Calculated properties

At the rev-vdW-DF2 level, PdTeSe (P3m1) shows a magnetic moment per formula unit of 0.00 μB.
According to r2SCAN+rVV10, ScGe2AsI2 (#156) has a magnetic moment per formula unit of 0.00 μB.
According to HSE06, RuNi3Cu4 (#35) (remark: another spin order may be lower) has a total magnetic moment of 4.47 μB per formula unit.
At the r²SCAN level, Ba2YbCu3O7 (#47) shows a total magnetic moment per formula unit of 0.00 μB.